Calculated properties

Within r²SCAN+U, KAgPuCl5 (C2/c, no. 15) is found to have a calculated bandgap energy of 1.9 eV. Within HSEsol, MgTl2SiTe4 (I-42m, no. 121) is found to have a calculated bandgap energy of 1.1 eV.